Computed values

Compound	Symmetry	Theory	Result
YRhIn	Pnma	DFT-PBE	total spin moment 0.00 μB/formula unit
Th₂NbN₃	Immm	DFT-r2SCAN	M_tot 0.00 μB per formula unit